Simulation summary

crystal & space group & system & functional & remark & result \\
\hline
β-dibarium titanate & - & fluorine at the oxygen position, site 4e at 0.28 0.01 0.57 & HSE & further charges may be stable & zero phonon line (hole capture at charge 0) 4.50 eV; relaxation energy (hole capture at charge 0) 1.51 eV; mean phonon energy (hole capture at charge 0) 59 meV; lower bound on the Huang Rhys factor (hole capture at charge 0) 25.7; classical barrier to nonradiative capture (hole capture at charge 0) 1.47 eV; emission peak if radiative (hole capture at charge 0) 2.99 eV \\
Cl1 Er1 Mo1 O4 & C2/m, #12 & zirconium at the erbium position & r2SCAN with HSE06 band edges & further charges may be stable & zero phonon line (hole capture at charge 0) 2.33 eV; relaxation energy (hole capture at charge 0) 1.21 eV; mean phonon energy (hole capture at charge 0) 66 meV; lower bound on the Huang Rhys factor (hole capture at charge 0) 18.4; classical barrier to nonradiative capture (hole capture at charge 0) 0.26 eV; emission peak if radiative (hole capture at charge 0) 1.12 eV \\
strontium pyrotantalate & Cmcm, #63 & oxygen vacancy defect, site 8f at 0 0.21 0.01 & r2SCAN with HSE06 band edges & further charges may be stable; The perfect crystal gains by a distortion that a defect or a carrier set off in another calculation, so it is probably unstable at 0 K, and these numbers are for the undistorted form & zero phonon line (hole capture at charge +1) 3.82 eV; relaxation energy (hole capture at charge +1) 1.36 eV; mean phonon energy (hole capture at charge +1) 61 meV; lower bound on the Huang Rhys factor (hole capture at charge +1) 22.3; classical barrier to nonradiative capture (hole capture at charge +1) 1.11 eV; emission peak if radiative (hole capture at charge +1) 2.46 eV \\
Ba2 Nb2 O7 & Cmc2$_1$, #36 & oxygen vacancy defect, site 4a at 0 0.3 0.21 & r2SCAN with HSE06 band edges & further charges may be stable & zero phonon line (hole capture at charge +1) 3.53 eV; relaxation energy (hole capture at charge +1) 0.76 eV; mean phonon energy (hole capture at charge +1) 80 meV; lower bound on the Huang Rhys factor (hole capture at charge +1) 9.6; classical barrier to nonradiative capture (hole capture at charge +1) 2.50 eV; emission peak if radiative (hole capture at charge +1) 2.77 eV \\
Cu2 Mg1 S1 Si1 Te3 & Cm, #8 & aluminum at the magnesium position & r2SCAN+rVV10 with HSE06 band edges & - & zero phonon line (hole capture at charge 0) 1.38 eV; relaxation energy (hole capture at charge 0) 0.26 eV; mean phonon energy (hole capture at charge 0) 26 meV; lower bound on the Huang Rhys factor (hole capture at charge 0) 10.0; classical barrier to nonradiative capture (hole capture at charge 0) 1.18 eV; emission peak if radiative (hole capture at charge 0) 1.12 eV \\
wolframite InTaO4 & P2/c & interstitial In & r2SCAN with HSE06 band edges & further charges may be stable & zero phonon line (hole capture at charge +1) 3.56 eV; relaxation energy (hole capture at charge +1) 1.10 eV; mean phonon energy (hole capture at charge +1) 61 meV; lower bound on the Huang Rhys factor (hole capture at charge +1) 18.0; classical barrier to nonradiative capture (hole capture at charge +1) 1.37 eV; emission peak if radiative (hole capture at charge +1) 2.45 eV \\
Ba2 C6 Ca1 N6 O6 & R$\bar{3}$, #148 & nitrogen-on-oxygen antisite & r2SCAN with HSE06 band edges & - & zero phonon line (electron capture at charge 0) 3.13 eV; relaxation energy (electron capture at charge 0) 1.04 eV; mean phonon energy (electron capture at charge 0) 103 meV; classical barrier to nonradiative capture (electron capture at charge 0) 1.05 eV; emission peak if radiative (electron capture at charge 0) 2.09 eV; emission width at 300 K (electron capture at charge 0) 0.78 eV \\
alpha-KHF2 & I4/mcm & H vacancy & r2SCAN with HSE06 band edges & - & zero phonon line (electron capture at charge 0) 5.72 eV; relaxation energy (electron capture at charge 0) 2.77 eV; mean phonon energy (electron capture at charge 0) 62 meV; lower bound on the Huang Rhys factor (electron capture at charge 0) 44.6; classical barrier to nonradiative capture (electron capture at charge 0) 0.79 eV; emission peak if radiative (electron capture at charge 0) 2.95 eV \\
Au1 I4 Na1 O12 & P1, #1 & sodium vacancy defect & r2SCAN with HSE06 band edges & - & zero phonon line (electron capture at charge 0) 2.52 eV; relaxation energy (electron capture at charge 0) 1.15 eV; mean phonon energy (electron capture at charge 0) 41 meV; lower bound on the Huang Rhys factor (electron capture at charge 0) 27.9; classical barrier to nonradiative capture (electron capture at charge 0) 0.41 eV; emission peak if radiative (electron capture at charge 0) 1.37 eV \\
α-magnesium pyrovanadate & - & lithium at the magnesium position, site 4e at 0.31 0.11 0.18 & r2SCAN with HSE06 band edges & - & zero phonon line (electron capture at charge 0) 3.63 eV; relaxation energy (electron capture at charge 0) 0.81 eV; mean phonon energy (electron capture at charge 0) 79 meV; lower bound on the Huang Rhys factor (electron capture at charge 0) 10.3; classical barrier to nonradiative capture (electron capture at charge 0) 2.43 eV; emission peak if radiative (electron capture at charge 0) 2.81 eV \\
CNAS (Ca$_3$Al$_3$NbSi$_2$O$_{14}$) & - & phosphorus at the silicon position & r2SCAN with HSE06 band edges & - & zero phonon line (hole capture at charge 0) 4.38 eV; relaxation energy (hole capture at charge 0) 1.28 eV; mean phonon energy (hole capture at charge 0) 68 meV; lower bound on the Huang Rhys factor (hole capture at charge 0) 18.8; classical barrier to nonradiative capture (hole capture at charge 0) 1.87 eV; emission peak if radiative (hole capture at charge 0) 3.10 eV \\
C$_6$H$_3$N$_2$SBr & P$\bar{1}$, #2 & hydrogen vacancy defect, site 2i at 0.16 0.39 0.13 & r2SCAN+rVV10 with HSE06 band edges & further charges may be stable & zero phonon line (hole capture at charge -1) 3.01 eV; relaxation energy (hole capture at charge -1) 0.94 eV; mean phonon energy (hole capture at charge -1) 44 meV; classical barrier to nonradiative capture (hole capture at charge -1) 1.15 eV; emission peak if radiative (hole capture at charge -1) 2.08 eV; emission width at 300 K (hole capture at charge -1) 0.58 eV \\
BaSn2O2(OH)2 & P21/m & O vacancy, site 4f at 0.15 0.5 0.72 & r2SCAN+rVV10 with HSE06 band edges & further charges may be stable & zero phonon line (electron capture at charge +1) 1.51 eV; relaxation energy (electron capture at charge +1) 0.46 eV; mean phonon energy (electron capture at charge +1) 54 meV; classical barrier to nonradiative capture (electron capture at charge +1) 0.60 eV; emission peak if radiative (electron capture at charge +1) 1.05 eV; emission width at 300 K (electron capture at charge +1) 0.42 eV \\
Ag6W3O8(TeO3)4 & C2/c & Nb on W's site, site 8f at 0.16 0.31 0.34 & r2SCAN with HSE06 band edges & further charges may be stable & zero phonon line (electron capture at charge 0) 2.87 eV; relaxation energy (electron capture at charge 0) 0.70 eV; mean phonon energy (electron capture at charge 0) 58 meV; classical barrier to nonradiative capture (electron capture at charge 0) 1.69 eV; emission peak if radiative (electron capture at charge 0) 2.17 eV; emission width at 300 K (electron capture at charge 0) 0.53 eV \\
lead bromoiodide & Pnma, #62 & bismuth at the lead position & r2SCAN+rVV10 with HSE06 band edges & further charges may be stable & zero phonon line (hole capture at charge -1) 2.33 eV; relaxation energy (hole capture at charge -1) 0.92 eV; mean phonon energy (hole capture at charge -1) 9 meV; lower bound on the Huang Rhys factor (hole capture at charge -1) 100.5; classical barrier to nonradiative capture (hole capture at charge -1) 0.54 eV; emission peak if radiative (hole capture at charge -1) 1.41 eV \\
β-gallium mononitride & - & gallium vacancy defect & r2SCAN with HSE06 band edges & - & zero phonon line (electron capture at charge 0) 1.53 eV; relaxation energy (electron capture at charge 0) 0.48 eV; mean phonon energy (electron capture at charge 0) 44 meV; lower bound on the Huang Rhys factor (electron capture at charge 0) 10.9; classical barrier to nonradiative capture (electron capture at charge 0) 0.57 eV; emission peak if radiative (electron capture at charge 0) 1.05 eV \\
As1 Ru1 Ta1 & F$\bar{4}$3m, #216 & arsenic vacancy defect & r2SCAN with HSE06 band edges & - & zero phonon line (hole capture at charge 0) 0.74 eV; relaxation energy (hole capture at charge 0) 0.13 eV; mean phonon energy (hole capture at charge 0) 18 meV; lower bound on the Huang Rhys factor (hole capture at charge 0) 7.1; classical barrier to nonradiative capture (hole capture at charge 0) 0.75 eV; emission peak if radiative (hole capture at charge 0) 0.62 eV \\
wurtz-stannite AgCd$_2$GaS$_4$ & - & manganese at the gallium position & r2SCAN with HSE06 band edges & - & zero phonon line (electron capture at charge 0) 1.15 eV; relaxation energy (electron capture at charge 0) 0.28 eV; mean phonon energy (electron capture at charge 0) 35 meV; emission peak if radiative (electron capture at charge 0) 0.87 eV \\
Hf3 O8 Si1 & I$\bar{4}$2m, #121 & aluminum at the hafnium position, site 4d at 0 0.5 0.25 & r2SCAN with HSE06 band edges & - & zero phonon line (electron capture at charge 0) 5.34 eV; relaxation energy (electron capture at charge 0) 1.37 eV; mean phonon energy (electron capture at charge 0) 52 meV; lower bound on the Huang Rhys factor (electron capture at charge 0) 26.2; classical barrier to nonradiative capture (electron capture at charge 0) 2.87 eV; emission peak if radiative (electron capture at charge 0) 3.97 eV \\
Ba2TiSnO6 & Fm-3m & interstitial H & r2SCAN with HSE06 band edges & further charges may be stable & zero phonon line (hole capture at charge 0) 3.62 eV; relaxation energy (hole capture at charge 0) 0.86 eV; mean phonon energy (hole capture at charge 0) 84 meV; lower bound on the Huang Rhys factor (hole capture at charge 0) 10.1; classical barrier to nonradiative capture (hole capture at charge 0) 2.23 eV; emission peak if radiative (hole capture at charge 0) 2.76 eV \\
In1 S2 Sc1 & R$\bar{3}$m, #166 & scandium self-interstitial & r2SCAN with HSE06 band edges & further charges may be stable & zero phonon line (electron capture at charge +3) 0.53 eV; relaxation energy (electron capture at charge +3) 0.44 eV; mean phonon energy (electron capture at charge +3) 14 meV; lower bound on the Huang Rhys factor (electron capture at charge +3) 32.6; classical barrier to nonradiative capture (electron capture at charge +3) 0.00 eV \\
HfO2 & Pca21 & Pd on Hf's site & HSE & - & zero phonon line (electron capture at charge -1) 3.31 eV; relaxation energy (electron capture at charge -1) 1.20 eV; mean phonon energy (electron capture at charge -1) 61 meV; lower bound on the Huang Rhys factor (electron capture at charge -1) 19.7; classical barrier to nonradiative capture (electron capture at charge -1) 0.93 eV; emission peak if radiative (electron capture at charge -1) 2.11 eV \\
O11 P2 W2 & Pnma, #62 & chlorine at the oxygen position, site 4c at 0.49 0.25 0.11 & r2SCAN with HSE06 band edges & further charges may be stable & zero phonon line (hole capture at charge 0) 3.14 eV; relaxation energy (hole capture at charge 0) 0.65 eV; mean phonon energy (hole capture at charge 0) 105 meV; lower bound on the Huang Rhys factor (hole capture at charge 0) 6.2; classical barrier to nonradiative capture (hole capture at charge 0) 2.40 eV; emission peak if radiative (hole capture at charge 0) 2.49 eV \\
MgO & Fm-3m & In on Mg's site & HSE & further charges may be stable & zero phonon line (hole capture at charge 0) 5.85 eV; relaxation energy (hole capture at charge 0) 1.35 eV; mean phonon energy (hole capture at charge 0) 77 meV; lower bound on the Huang Rhys factor (hole capture at charge 0) 17.6; classical barrier to nonradiative capture (hole capture at charge 0) 3.77 eV; emission peak if radiative (hole capture at charge 0) 4.51 eV \\
InSbO4 & P21/c & Pm on In's site & r2SCAN with HSE06 band edges & - & zero phonon line (electron capture at charge +1) 2.17 eV; relaxation energy (electron capture at charge +1) 1.07 eV; mean phonon energy (electron capture at charge +1) 51 meV; classical barrier to nonradiative capture (electron capture at charge +1) 0.28 eV; emission peak if radiative (electron capture at charge +1) 1.10 eV; emission width at 300 K (electron capture at charge +1) 0.63 eV \\
Bi2Ti2O7 & C2/m & interstitial O & r2SCAN with HSE06 band edges & further charges may be stable & zero phonon line (electron capture at charge -1) 3.05 eV; relaxation energy (electron capture at charge -1) 1.23 eV; mean phonon energy (electron capture at charge -1) 59 meV; lower bound on the Huang Rhys factor (electron capture at charge -1) 20.8; classical barrier to nonradiative capture (electron capture at charge -1) 0.67 eV; emission peak if radiative (electron capture at charge -1) 1.81 eV \\
Hg1 Mg2 S4 Zn1 & I$\bar{4}$2m, #121 & mercury vacancy defect & r2SCAN with HSE06 band edges & - & zero phonon line (electron capture at charge -1) 1.17 eV; relaxation energy (electron capture at charge -1) 0.54 eV; mean phonon energy (electron capture at charge -1) 31 meV; lower bound on the Huang Rhys factor (electron capture at charge -1) 17.2; classical barrier to nonradiative capture (electron capture at charge -1) 0.19 eV; emission peak if radiative (electron capture at charge -1) 0.63 eV \\
In1 P1 S4 & I$\bar{4}$, #82 & sulfur-on-indium antisite & r2SCAN with HSE06 band edges & - & zero phonon line (electron capture at charge 0) 2.14 eV; relaxation energy (electron capture at charge 0) 0.71 eV; mean phonon energy (electron capture at charge 0) 36 meV; classical barrier to nonradiative capture (electron capture at charge 0) 0.72 eV; emission peak if radiative (electron capture at charge 0) 1.43 eV; emission width at 300 K (electron capture at charge 0) 0.48 eV \\
alpha-aluminum(III) oxide & R$\bar{3}$c, #167 & ruthenium at an interstitial site & HSE & further charges may be stable & zero phonon line (hole capture at charge +1) 5.42 eV; relaxation energy (hole capture at charge +1) 1.71 eV; mean phonon energy (hole capture at charge +1) 81 meV; lower bound on the Huang Rhys factor (hole capture at charge +1) 21.1; classical barrier to nonradiative capture (hole capture at charge +1) 2.01 eV; emission peak if radiative (hole capture at charge +1) 3.71 eV \\
Cd1 Mg1 Te2 & I$\bar{4}$2d, #122 & vanadium at the magnesium position & r2SCAN+rVV10 with HSE06 band edges & - & zero phonon line (electron capture at charge +1) 1.32 eV; relaxation energy (electron capture at charge +1) 0.30 eV; mean phonon energy (electron capture at charge +1) 18 meV; lower bound on the Huang Rhys factor (electron capture at charge +1) 17.0; classical barrier to nonradiative capture (electron capture at charge +1) 0.86 eV; emission peak if radiative (electron capture at charge +1) 1.02 eV \\
C-type lutetium sesquioxide & - & oxygen vacancy defect & DD-RSH-CAM & - & zero phonon line (hole capture at charge +1) 3.79 eV; relaxation energy (hole capture at charge +1) 1.14 eV; mean phonon energy (hole capture at charge +1) 48 meV; lower bound on the Huang Rhys factor (hole capture at charge +1) 23.8; classical barrier to nonradiative capture (hole capture at charge +1) 1.53 eV; emission peak if radiative (hole capture at charge +1) 2.65 eV \\
ilmenite-type LiNbO3 & R-3 & interstitial Li & r2SCAN with HSE06 band edges & further charges may be stable & zero phonon line (hole capture at charge 0) 4.59 eV; relaxation energy (hole capture at charge 0) 1.08 eV; emission peak if radiative (hole capture at charge 0) 3.51 eV; emission width at 300 K (hole capture at charge 0) 0.67 eV \\